Calculated properties

| formula | space group | system | functional | remark | result |
|---|---|---|---|---|---|
| yttrium tin telluride (Y₄SnTe₄) | C2/m | temperature: 600 K | r2SCAN+rVV10 | metallic, and in good metals electrons carry most of the heat; the lattice part leaves out scattering by electrons, so may be too high | lattice thermal conductivity along the a axis within a single 100 nm grain 1.3 W m-1 K-1; intragrain lattice thermal conductivity along b for a grain size of 100 nm 2.2 W m-1 K-1; grain-interior phonon thermal conductivity parallel to c at 100 nm grain size 1.4 W m-1 K-1 |
| intermetallic Ba₂Ca₄Ni | I4/mmm | - | r2SCAN | - | Vzz(Ni) 1.14 ×10²¹ V/m²; Ni quadrupolar asymmetry parameter ηQ 0.00; Ni quadrupolar coupling constant CQ (absolute value) 4.48 MHz; highest ν_NQR(Ni) 2.24 MHz |
| Sr2Zn2As3 | C2/m | Ge on As's site, site 4i at 0.11 0 0.96 | HSE06 | - | charge-state transition level (0/-) referenced to the VBM 0.02 eV; charge-state transition level (0/-) under the CBM 0.64 eV |
| K₂TcI₆ (potassium hexaiodotechnetate(IV)) | P2₁/c | - | HSE06 | - | theoretical lowest direct bandgap 2.03 eV |